Computed values

* BaCaIr2Ge6 (Amm2): PBEsol unit cell volume (20 atoms) 399.9 Å³, volume per atom 20.00 Å³
* Sn₂O₃ (R3̄, rhombohedral): HSEsol conventional cell volume (hexagonal axes, Z = 6) 516.0 Å³
* SbI₃ (C2/m, monoclinic): r2SCAN+rVV10 volume of the unit cell 662.6 Å³, number of atoms in the cell 16, volume per atom 41.42 Å³
* CaAu₂Se₄ (I4₁/a, tetragonal): LDA volume of the conventional unit cell 632.9 Å³, number of atoms in the cell 28